Calculated properties

Calculations on monoclinic Li₂Sb(CO₃)(PO₄) [P2₁/m] with r²SCAN yield a unit cell volume of 310.8 Å³ and a number of formula units Z of 2.